Q: What does MPB, on r2SCAN with the gap of HSE06 give for perovskite CdO3Ti in Pnma?
A: The least pitch of two waveguides at 633 nm is 756 nm.